Computed values

With r2SCAN meta-GGA, we obtain for a pair made of Li at an interstitial site and a N substitutional on O (Li_i–N_O) in quartz (silica) (#154) (remark: the host may rearrange around N_O–Li_i(-2); some electrons of N_O–Li_i(-2) may be the host's own) a metastable (-1/-2) level relative to the valence band maximum of 6.22 eV.
With HSE06 hybrid DFT, we obtain for a pair made of a P substitutional on N and a Li substitutional on Ga (P_N–Li_Ga) in hexagonal gallium nitride (remark: Li_Ga–P_N(+2) can rearrange into a lower defect; Li_Ga–P_N can rearrange into a lower defect) a metastable (+2/+1) level relative to the valence band maximum of 1.72 eV and a metastable (+2/+1) level's depth below the conduction band minimum of 1.48 eV.
With r2SCAN meta-GGA, we obtain for a pair made of a Sc substitutional on Hf and a Ga substitutional on Hf (Sc_Hf–Ga_Hf) in HZO (#7) (modeled as an ordered alloy) (remark: Ga_Hf–Sc_Hf(-4) can rearrange into a lower defect; some electrons of Ga_Hf–Sc_Hf(-4) may be the host's own; the host may rearrange around Ga_Hf–Sc_Hf(-4)) a metastable (-3/-4) level relative to the valence band maximum of 4.48 eV.
Calculations on a vacant Hf site (Va_Hf) in o-hafnium oxide (#29) with PBE0 (remark: v_Hf can rearrange into a lower defect) yield a metastable (-2/-3) level relative to the valence band maximum of 2.49 eV.
Calculations on a pair made of a N substitutional on O and a C substitutional on O (N_O–C_O) in monoclinic zirconia with HSE06 hybrid DFT (remark: a level of C_O–N_O may be missing) yield a metastable (+5/+4) level relative to the valence band maximum of 3.65 eV, a metastable (+5/+4) level's depth below the conduction band minimum of 1.56 eV, a metastable (+4/+3) level relative to the valence band maximum of 1.36 eV, a metastable (+4/+3) level's depth below the conduction band minimum of 3.85 eV, a metastable (+1/0) level relative to the valence band maximum of 3.77 eV and a metastable (+1/0) level's depth below the conduction band minimum of 1.44 eV.
Calculations on a pair made of a vacant Ti site and a Nb substitutional on Ti (Va_Ti–Nb_Ti) in rutile (titanium dioxide) with r2SCAN meta-GGA (remark: sensitive to the host's soft mode; the host may rearrange around Nb_Ti–v_Ti(0)) yield a metastable (0/-1) level relative to the valence band maximum of 0.49 eV.
With HSE06 hybrid DFT, we obtain for a pair made of Cu at an interstitial site and a La substitutional on Al (Cu_i–La_Al) in α-alumina (#167) (remark: the host may rearrange around La_Al–Cu_i(-1)) a metastable (0/-1) level relative to the valence band maximum of 6.74 eV and a metastable (0/-1) level's depth below the conduction band minimum of 1.37 eV.
With HSE06 hybrid DFT, we obtain for P on C's site next to interstitial C in C (Fd-3m) (remark: P_C–C_i(+1) is lower with its parts further apart; P_C–C_i(0) is lower with its parts further apart) a metastable (+1/0) level relative to the valence band maximum of 2.19 eV and a metastable (+1/0) level's depth below the conduction band minimum of 3.12 eV.
With r2SCAN meta-GGA, we obtain for Al on Si's site next to a vacancy of N in Si2N2O (Cmc21) (remark: Al_Si–v_N(+2) can rearrange into a lower defect; Al_Si–v_N can rearrange into a lower defect) a metastable (+2/+1) level relative to the valence band maximum of 0.46 eV.
Calculations on a pair made of an Y substitutional on Hf and a P substitutional on Si (Y_Hf–P_Si) in tetragonal hafnium silicate (#141) with HSE06 hybrid DFT (remark: some electrons of P_Si–Y_Hf(-4) may be the host's own; P_Si–Y_Hf(-4) may not be converged) yield a metastable (-3/-4) level relative to the valence band maximum of 6.15 eV and a metastable (-3/-4) level's depth below the conduction band minimum of 1.09 eV.